Calculations on tetragonal Rh3VZn2 [P4/mmm] with r2SCAN meta-GGA yield a L* value of 81, a CIELAB a* of -3, a b* coordinate in CIELAB colour space of 1 and a C* of 3.
Calculations on tetragonal B2Ir2Pt [I4/mmm] with r2SCAN meta-GGA yield a 5d-projected local density of states at the Fermi level per eV per iridium atom of 0.47, a 5d-projected local density of states at the Fermi level per eV per platinum atom of 0.56 and a 2p-projected local density of states at the Fermi level per eV per boron atom of 0.10.
With r2SCAN meta-GGA, we obtain for cubic Ba2IrO6Zr [Fm-3m] a n(O 2p) per atom summed over filled states of 5.0 and a normalized first moment of the occupied O 2p projected density of states about EF of -3.81 eV.
With HSEsol, we obtain for a two-dimensional (2D) nanosheet of monoclinic Mo4Se10W [Cm] (2 layers) (remark: doubtful) a surface ionisation energy of 5.57 eV.
With r2SCAN+rVV10, we obtain for triclinic C16H12CoN8 [P-1] a VB effective density of states at 300 K of 3.4e+20 cm^-3 and a splitting between the top valence band and the next same-spin band of 0.09 eV.
Calculations on a (110)-oriented surface of orthorhombic silicon disulfide with the study of adsorption in HSE06 (starting from r2SCAN+rVV10's structures) yield an adsorption energy E_ads of CO calculated with the HSE06 hybrid functional of 0.01 eV.
With r2SCAN meta-GGA, we obtain for hexagonal Al5Ba4SnSr [P-6m2] a DOS at the Fermi level (SOC included) of 0.24 per eV per atom.
Calculations on rhombohedral PY2 [R-3m] with r2SCAN+rVV10 yield an optical absorption per unit volume of a small spherical particle in water between 400 and 700 nm of 21 μm²/μm³ and an optical absorption per unit volume of a small spherical particle in water between 700 and 1350 nm of 9.7 μm²/μm³.
Calculations on alpha-NaFeO2-type BiKSe2 with r2SCAN with spin–orbit coupling (remark: The undoped crystal's own electrons and holes change the coefficient by 10 μV/K or more up to 10¹⁹ per cm³ at 900 K, and the second set's often at heavier doping and lower temperature too. Those values, of which some even have their sign reversed, hang on the gap, and on giving electrons and holes the same relaxation time. r2SCAN usually makes a gap too narrow. HSE06 gives these bands a gap of 1.17 eV) yield a Seebeck coefficient at zero doping and T = 600 K of -516 uV/K and a Seebeck coefficient at zero doping and T = 900 K of -330 uV/K.
With r2SCAN and r2SCAN+rVV10, we obtain for HgCd3S4 [P-43m] (remark: signs depend on the cell's orientation) a r41^ion of -3.01 pm/V.
Calculations on monoclinic BBrMg2N2 [C2/c] with r2SCAN meta-GGA yield a lowest ω_opt(Γ) (< 0 if imaginary) of 66.59 cm-1, an ε∞ (isotropic average) of 3.491 and a static refractive index n(0) averaged over directions of 1.869.
Calculations on orthorhombic AgF7Rh [Pnma] with r2SCAN meta-GGA yield a high-frequency edge of the phonon DOS of 723 cm-1 and a frequency of the uppermost LO branch as q → 0 of 723 cm-1.